First-principles data

LaPd2PtAuAg in Cm; LDA (remark: doubtful: it includes the strain energy of another functional's geometry); mixing enthalpy with respect to Imm2 LaPd2Pt2Ag and Imm2 LaPd2Au2Ag: 2.775 meV/atom